DFT results

Compound, Symmetry, Method, Result
Fr3SiTe3, C2/m, r2SCAN+rVV10, Vzz(Si) -1.94 ×10²¹ V/m²; Si-site field-gradient asymmetry parameter 0.02
K2SnP2O7, P2_1/c, r2SCAN, Vzz(Sn) -24.0 ×10²¹ V/m²; Sn-site field-gradient asymmetry parameter 0.02
Ni3AuC, Pm-3m, r2SCAN, Vzz(Ni) 4.95 ×10²¹ V/m²; Ni-site field-gradient asymmetry parameter 0.00; Ni quadrupolar coupling magnitude 19.4 MHz; highest pure quadrupole resonance frequency of nickel 9.70 MHz; Vzz(Au) 0.00 ×10²¹ V/m²; Vzz(C) 0.00 ×10²¹ V/m²
BaCu4Si2, I4/mcm, r2SCAN, Vzz(Ba) 24.8 ×10²¹ V/m²; Ba-site field-gradient asymmetry parameter 0.00; Ba quadrupolar coupling magnitude 141 MHz; highest pure quadrupole resonance frequency of barium 70.6 MHz; Vzz(Cu) -2.44 ×10²¹ V/m²; Cu-site field-gradient asymmetry parameter 0.00
RbTlTcBr6, C2/c, r2SCAN+rVV10, Vzz(Tc) -0.40 ×10²¹ V/m²; Tc-site field-gradient asymmetry parameter 0.20; Tc quadrupolar coupling magnitude 1.24 MHz; highest pure quadrupole resonance frequency of technetium 0.206 MHz
Dy2CuGe4O12, P-1, r2SCAN+U, Vzz(Cu) -15.1 ×10²¹ V/m²; Cu-site field-gradient asymmetry parameter 0.02; Cu quadrupolar coupling magnitude 80.4 MHz; highest pure quadrupole resonance frequency of copper 40.2 MHz
Er3Ga5O12, Ia-3d, r2SCAN, Vzz(O) 5.68 ×10²¹ V/m²; O-site field-gradient asymmetry parameter 0.66; O quadrupolar coupling magnitude 3.51 MHz; highest pure quadrupole resonance frequency of oxygen 0.984 MHz
C2H20CuLi2N6O22P6, P-1, r2SCAN+U+rVV10, Vzz(Li) 0.093 ×10²¹ V/m²; Li-site field-gradient asymmetry parameter 0.82; Li quadrupolar coupling magnitude 0.090 MHz; highest pure quadrupole resonance frequency of lithium 0.050 MHz; Vzz(Cu) -22.6 ×10²¹ V/m²; Cu-site field-gradient asymmetry parameter 0.91
Ti4MnPd, P4/mmm, r2SCAN, Vzz(Mn) 0.40 ×10²¹ V/m²; Mn-site field-gradient asymmetry parameter 0.00; Mn quadrupolar coupling magnitude 3.16 MHz; highest pure quadrupole resonance frequency of manganese 0.947 MHz; Vzz(Pd) -7.80 ×10²¹ V/m²; Pd-site field-gradient asymmetry parameter 0.00
Cr2Ni9Ga, P4/mmm, r2SCAN, Vzz(Cr) 0.48 ×10²¹ V/m²; Cr-site field-gradient asymmetry parameter 0.00; Cr quadrupolar coupling magnitude 1.75 MHz; highest pure quadrupole resonance frequency of chromium 0.875 MHz; Vzz(Ga) 0.07 ×10²¹ V/m²; Ga-site field-gradient asymmetry parameter 0.00
ordered MgGa0.5Al1.5, R-3m, r2SCAN, Vzz(Mg) -0.25 ×10²¹ V/m²; Mg-site field-gradient asymmetry parameter 0.00; Mg quadrupolar coupling magnitude 1.20 MHz; highest pure quadrupole resonance frequency of magnesium 0.360 MHz; Vzz(Ga) -2.66 ×10²¹ V/m²; Ga-site field-gradient asymmetry parameter 0.00
PtS2Cl8, P2_1/c, r2SCAN+rVV10, Vzz(S) -25.5 ×10²¹ V/m²; S-site field-gradient asymmetry parameter 0.42; S quadrupolar coupling magnitude 42.9 MHz; highest pure quadrupole resonance frequency of sulfur 22.0 MHz
Ba3SrRhO6, R-3c, r2SCAN, Vzz(Ba) -16.3 ×10²¹ V/m²; Ba-site field-gradient asymmetry parameter 0.50; Ba quadrupolar coupling magnitude 93.0 MHz; highest pure quadrupole resonance frequency of barium 48.5 MHz; Vzz(Sr) -18.3 ×10²¹ V/m²; Sr-site field-gradient asymmetry parameter 0.03
Sr4Ca3Sn3N2, Cmmm, r2SCAN, Vzz(N) -0.54 ×10²¹ V/m²; N-site field-gradient asymmetry parameter 0.38; N quadrupolar coupling magnitude 0.267 MHz; highest pure quadrupole resonance frequency of nitrogen 0.225 MHz
Sc6Ga2Al, P-62m, r2SCAN, Vzz(Ga) 11.4 ×10²¹ V/m²; Ga-site field-gradient asymmetry parameter 0.00; Ga quadrupolar coupling magnitude 47.2 MHz; highest pure quadrupole resonance frequency of gallium 23.6 MHz; Vzz(Al) 2.88 ×10²¹ V/m²; Al-site field-gradient asymmetry parameter 0.00
La3Ni3Cu, Cmcm, r2SCAN, Vzz(Cu) -6.73 ×10²¹ V/m²; Cu-site field-gradient asymmetry parameter 0.91; Cu quadrupolar coupling magnitude 35.8 MHz; highest pure quadrupole resonance frequency of copper 20.2 MHz